First-principles data

- YZrGa4 (I-4m2): r2SCAN lightness in the CIE L*a*b* color space 75, CIE 1976 a* coordinate 0.00, yellowness (b*) 2, C* 2
- ThY$_2$ (R$\bar{3}$m): r2SCAN lightness in the CIE L*a*b* color space 85, CIE 1976 a* coordinate -2, yellowness (b*) -3, C* 4
- V2RuIr5 (Pbam): r2SCAN lightness in the CIE L*a*b* color space 85, CIE 1976 a* coordinate 0.00, yellowness (b*) -4, C* 4
- CaLaAu2Zn2 (P-3m1): r2SCAN lightness in the CIE L*a*b* color space 80, CIE 1976 a* coordinate 4, yellowness (b*) 1, C* 4
- Pd$_9$Sn$_4$Sr$_2$ (P$\bar{3}$m1): r2SCAN lightness in the CIE L*a*b* color space 78, CIE 1976 a* coordinate 4, yellowness (b*) 10, C* 11
- Sc$_2$Si (P$\bar{6}$2m): r2SCAN lightness in the CIE L*a*b* color space 75, CIE 1976 a* coordinate -2, yellowness (b*) 2, C* 2
- Ge$_3$Rh$_3$Sc$_2$Zr (Amm2): r2SCAN lightness in the CIE L*a*b* color space 74, CIE 1976 a* coordinate 2, yellowness (b*) -3, C* 4
- Ba2Ru3B5 (C2): r2SCAN lightness in the CIE L*a*b* color space 72, CIE 1976 a* coordinate -1, yellowness (b*) 1, C* 2
- Pt6TlSn (P4/mmm): r2SCAN lightness in the CIE L*a*b* color space 85, CIE 1976 a* coordinate -4, yellowness (b*) 6, C* 7
- PdPtZn3Sn2 (P63/mmc): r2SCAN lightness in the CIE L*a*b* color space 82, CIE 1976 a* coordinate 3, yellowness (b*) 0.00, C* 3
- SrAg2In (P63/mmc): r2SCAN lightness in the CIE L*a*b* color space 76, CIE 1976 a* coordinate 3, yellowness (b*) -3, C* 4
- Au5As (P4/mmm): r2SCAN lightness in the CIE L*a*b* color space 86, CIE 1976 a* coordinate 0.00, yellowness (b*) 12, C* 12
- MgRu$_4$Sc$_3$ (R$\bar{3}$m): r2SCAN lightness in the CIE L*a*b* color space 68, CIE 1976 a* coordinate 23, yellowness (b*) -3, C* 23
- CaPd$_2$Si$_2$ (I4/mmm): r2SCAN lightness in the CIE L*a*b* color space 81, CIE 1976 a* coordinate 2, yellowness (b*) 15, C* 15
- RbP (Pnma): r2SCAN+rVV10 lightness in the CIE L*a*b* color space 51, CIE 1976 a* coordinate 8, yellowness (b*) 13, C* 15
- Au$_4$CuMg$_2$Sn (R$\bar{3}$m): r2SCAN lightness in the CIE L*a*b* color space 89, CIE 1976 a* coordinate -1, yellowness (b*) 1, C* 2